Formula & Symmetry & Theory & Remark & Result \\
\hline
Co$_2$PS$_3$ & P2$_1$ & r2SCAN & - & maximum local moment m$_{max}$ 0.89 μ_B; magnetization 0.14 T; magnitude of the spin polarization at the Fermi level 100 %; lowest energy among non-FM spin configurations, referenced to FM 15 meV per magnetic atom \\
LaMn$_2$SiN & Cmcm & r2SCAN & - & maximum local moment m$_{max}$ 2.96 μ_B; magnetization 0.00 T; lowest energy among non-FM spin configurations, referenced to FM -189 meV per magnetic atom \\
Sc3HfN & R-3m & r2SCAN & the magnetic order is undecided & maximum local moment m$_{max}$ 0.50 μ_B; magnitude of the spin polarization at the Fermi level 3 % \\
ordered U$_2$Co$_2$Ga$_{0.5}$Al$_{0.5}$ & Pmmm & r2SCAN & the magnetic order is undecided & maximum local moment m$_{max}$ 1.53 μ_B; magnetization 0.00 T; magnitude of the spin polarization at the Fermi level 0.00 % \\
Cu$_2$In$_2$O$_5$ & Pna2$_1$ & r²SCAN+U & - & maximum local moment m$_{max}$ 0.67 μ_B; magnetization 0.00 T; lowest energy among non-FM spin configurations, referenced to FM -1 meV per magnetic atom \\
TiCo$_6$Ge$_6$ & P6/mmm & r2SCAN & the magnetic order is undecided & maximum local moment m$_{max}$ 0.57 μ_B; magnetization 0.00 T; magnitude of the spin polarization at the Fermi level 0.00 %; lowest energy among non-FM spin configurations, referenced to FM -2 meV per magnetic atom \\
NiBe$_2$ & I4/mmm & r2SCAN & - & maximum local moment m$_{max}$ 0.36 μ_B; magnetization 0.16 T; magnitude of the spin polarization at the Fermi level 14 %; lowest energy among non-FM spin configurations, referenced to FM 4.6 meV per magnetic atom \\
Ni$_7$Pd & Fm$\bar{3}$m & r2SCAN & - & maximum local moment m$_{max}$ 0.88 μ_B; magnetization 0.73 T; magnitude of the spin polarization at the Fermi level 77 %; lowest energy among non-FM spin configurations, referenced to FM 66 meV per magnetic atom \\
Mn$_5$AgAs$_2$ & Amm2 & r²SCAN+rVV10 & the magnetic order is undecided & maximum local moment m$_{max}$ 4.27 μ_B; magnetization 0.00 T; magnitude of the spin polarization at the Fermi level 0.00 %; lowest energy among non-FM spin configurations, referenced to FM -120 meV per magnetic atom \\
La3TiO6 & P-1 & r²SCAN+U & - & maximum local moment m$_{max}$ 0.67 μ_B; magnetization 0.00 T; lowest energy among non-FM spin configurations, referenced to FM -4 meV per magnetic atom \\
Co$_4$GaGe$_3$ & R3 & r2SCAN & - & maximum local moment m$_{max}$ 0.89 μ_B; magnetization 0.36 T; magnitude of the spin polarization at the Fermi level 100 %; lowest energy among non-FM spin configurations, referenced to FM 16 meV per magnetic atom \\
Y8Si & C2/m & r2SCAN & - & maximum local moment m$_{max}$ 0.33 μ_B \\